Within r2SCAN + SOC, C4H8CuO6 (P-1, no. 2) is found to have an orbital moments (spins along [1 0.03 0.42], Cu) of 0.025 μB and an orbital moments (spins along [−0.68 −0.61 1], Cu) of 0.026 μB.
RbAu(SO4)2 (P-1) was studied in DFT-r2SCAN, where its elastic constant (C24) equals 3.4 GPa, its elastic constant (C25) equals -0.1 GPa, its elastic constant (C26) equals 2.2 GPa, its elastic constant (C34) equals 8.3 GPa, its elastic constant (C35) equals 1.4 GPa and its elastic constant (C36) equals -4.0 GPa.
Sb2Sc3Te (Immm, no. 71) was studied in PBEsol + SOC, where its highest phonon energy equals 28 meV.
Within DFT-HSE06, CeCl6Mn (P2/c, no. 13) is found to have a calculated band gap of 2.0 eV.